{"compound": "Sc2Co4GaGe3", "space_group": "P-4m2", "method": "r2SCAN", "E above hull [meV per atom]": 112, "crystal binding energy relative to isolated atoms [eV/atom]": 4.52, "DOS at the Fermi level [per eV per atom]": 0.80, "γ_band [mJ/(mol K²)]": 19.0, "calculated density [g/cm^3]": 7.00}
{"compound": "Ni5Ir", "space_group": "C2/m", "method": "r2SCAN", "E above hull [meV per atom]": 15, "crystal binding energy relative to isolated atoms [eV/atom]": 5.06, "DOS at the Fermi level [per eV per atom]": 1.11, "γ_band [mJ/(mol K²)]": 15.66, "calculated density [g/cm^3]": 11.9, "DFT+SOC formation energy [eV/atom]": 0.003}
{"compound": "ThPtAl6", "space_group": "P4/mmm", "system": "element: Al", "method": "r²SCAN, harmonic, at constant volume", "harmonic heat capacity CV at 298 K (r2SCAN) [J/(mol K)]": 177.6}
{"compound": "Pb-substituted NiIn (4 of 12 In sites)", "method": "r2SCAN", "relative volume change upon formation from the pure elements [%]": -9.04, "heat of formation (ΔH_form) [eV/atom]": -0.127, "formation energy relative to competing phases [eV/atom]": 0.021}
{"compound": "non-crystalline WSiN (atomic ratio W:Si:N = 77:5:18)", "method": "r2SCAN", "remark": "a learned potential made the glass; some cells are partly ordered", "vibrational entropy at 300 K [k_B per atom]": 3.79, "zero point energy EZP [meV per atom]": 40.4}
{"compound": "tetragonal Ge₃Ni₂Ta", "space_group": "P4/mmm", "method": "PBEsol+DMFT", "electronic specific heat coefficient Cel/T [mJ/(mol K²)]": 9.102}
{"compound": "Bi2AsTe", "space_group": "R-3m", "method": "r²SCAN+rVV10", "E above hull [meV per atom]": 95, "crystal binding energy relative to isolated atoms [eV/atom]": 2.71, "DOS at the Fermi level [per eV per atom]": 0.54, "γ_band [mJ/(mol K²)]": 5.08, "calculated density [g/cm^3]": 8.69, "DFT+SOC formation energy [eV/atom]": -0.024}
{"compound": "hexagonal RuSnU", "space_group": "P6̄2m", "method": "r2SCAN", "E above hull [meV per atom]": 0.0, "crystal binding energy relative to isolated atoms [eV/atom]": 5.41, "DOS at the Fermi level [per eV per atom]": 0.55, "γ_band [mJ/(mol K²)]": 3.93, "calculated density [g/cm^3]": 12.15, "DFT+SOC formation energy [eV/atom]": -0.434, "experiment": "Sommerfeld coefficient 50.1 mJ/(mol K²) (Fe2P type)"}
{"compound": "tetragonal InPt₄Sr₂Zn₃", "space_group": "P4̄m2", "method": "r2SCAN", "E above hull [meV per atom]": 30, "crystal binding energy relative to isolated atoms [eV/atom]": 4.07, "DOS at the Fermi level [per eV per atom]": 0.33, "γ_band [mJ/(mol K²)]": 7.8, "calculated density [g/cm^3]": 10.39, "DFT+SOC formation energy [eV/atom]": -0.728}
{"compound": "LiScSiO4", "space_group": "Pnma", "method": "r²SCAN, quasi-harmonic to first order, at constant pressure, with the electrons' part, if any", "Cp(300 K) from r2SCAN [J/(mol K)]": 122.5}
{"compound": "monoclinic NiPd₂Pt₆", "space_group": "C2/m", "method": "r2SCAN", "E above hull [meV per atom]": 13, "crystal binding energy relative to isolated atoms [eV/atom]": 5.27, "DOS at the Fermi level [per eV per atom]": 1.16, "γ_band [mJ/(mol K²)]": 24.57, "calculated density [g/cm^3]": 17.96, "DFT+SOC formation energy [eV/atom]": -0.051}
{"compound": "lautite (AsCuS)", "space_group": "Pnma", "method": "r2SCAN", "E above hull [meV per atom]": 0.0, "crystal binding energy relative to isolated atoms [eV/atom]": 3.48, "DOS at the Fermi level [per eV per atom]": 0.016, "γ_band [mJ/(mol K²)]": 0.12, "calculated density [g/cm^3]": 4.90, "experiment": "AsCuS (lautite, Pna21): density 4.9 g/cm³ (measured)"}
{"compound": "cubic Ru₃Ti", "space_group": "Pm3̄m", "method": "PBEsol+DMFT", "electronic specific heat coefficient Cel/T [mJ/(mol K²)]": 12.712}
{"compound": "Hf3ZrC4", "space_group": "Pmmm", "method": "PBEsol", "lowest ω_opt(Γ) (< 0 if imaginary) [1/cm]": 134.0, "coefficient of linear expansion at 300 K averaged over the three principal axes [×10⁻⁶ K⁻¹]": 5.300, "Gruneisen gamma at 300 K": 1.573, "CP(T = 300 K) [J/(mol K)]": 151.60, "absolute entropy at 298.15 K [J/(mol K)]": 150.16}
{"compound": "AuAsO4", "space_group": "C2/c", "method": "harmonic phonons in HSE06 (as a correction to r²SCAN's)", "upper edge divided by lower edge of the lowest-frequency gap in the HSE06 phonon spectrum (set to 1 without a gap)": 1.24, "HSE06 zero-point energy [meV per atom]": 77.1, "vibrational entropy at 298 K (HSE06) [J/(mol K)]": 121.2, "CV (298 K, harmonic, HSE06) [J/(mol K)]": 105.6}
{"compound": "monoclinic Ca₈GaPd₂", "space_group": "Cm", "method": "r2SCAN", "E above hull [meV per atom]": 86, "crystal binding energy relative to isolated atoms [eV/atom]": 2.86, "DOS at the Fermi level [per eV per atom]": 0.58, "γ_band [mJ/(mol K²)]": 15.0, "calculated density [g/cm^3]": 2.95}
{"compound": "tetragonal Co₂NiTi", "space_group": "P4/mmm", "system": "under an applied pressure of 5 GPa", "method": "PBEsol+DMFT", "electronic specific heat coefficient Cel/T [mJ/(mol K²)]": 17.940}
{"compound": "non-crystalline Si–O–N (34.7 at.% Si, 56.8 at.% O and 8.5 at.% N)", "method": "r²SCAN+rVV10", "remark": "a learned potential made the glass", "vibrational entropy at 300 K [k_B per atom]": 1.58, "zero point energy EZP [meV per atom]": 106}
{"compound": "monoclinic BrI₅Tl₅", "space_group": "C2/m", "method": "r²SCAN+rVV10", "E above hull [meV per atom]": 67, "crystal binding energy relative to isolated atoms [eV/atom]": 2.50, "DOS at the Fermi level [per eV per atom]": 0.37, "γ_band [mJ/(mol K²)]": 9.6, "calculated density [g/cm^3]": 6.39, "DFT+SOC formation energy [eV/atom]": -0.572}
{"compound": "NbPt6Sn", "space_group": "P4/mmm", "method": "r2SCAN", "E above hull [meV per atom]": 35, "crystal binding energy relative to isolated atoms [eV/atom]": 6.00, "DOS at the Fermi level [per eV per atom]": 0.61, "γ_band [mJ/(mol K²)]": 11.44, "calculated density [g/cm^3]": 17.88, "DFT+SOC formation energy [eV/atom]": -0.492}
{"compound": "rhombohedral Rh₂Sc₂Zn₁₅", "space_group": "R3̄m", "method": "r2SCAN", "E above hull [meV per atom]": 74, "crystal binding energy relative to isolated atoms [eV/atom]": 2.45, "DOS at the Fermi level [per eV per atom]": 0.25, "γ_band [mJ/(mol K²)]": 11.4, "calculated density [g/cm^3]": 7.50}
{"compound": "tetragonal Mo₄NbTa₅", "space_group": "P4/mmm", "method": "r2SCAN", "E above hull [meV per atom]": 13, "crystal binding energy relative to isolated atoms [eV/atom]": 7.03, "DOS at the Fermi level [per eV per atom]": 0.85, "γ_band [mJ/(mol K²)]": 19.9, "calculated density [g/cm^3]": 13.56, "DFT+SOC formation energy [eV/atom]": -0.164}
{"compound": "cubic CaMg₃Te₄", "space_group": "Pm3̄m", "method": "PBEsol", "coefficient of linear expansion at 300 K averaged over the three principal axes [×10⁻⁶ K⁻¹]": 19.90, "Gruneisen gamma at 300 K": 1.911, "CP(T = 300 K) [J/(mol K)]": 199.20, "absolute entropy at 298.15 K [J/(mol K)]": 329.44}
{"compound": "tetragonal Al₃CoPtRh₃", "space_group": "P4mm", "method": "PBEsol+DMFT", "electronic specific heat coefficient Cel/T [mJ/(mol K²)]": 14.592}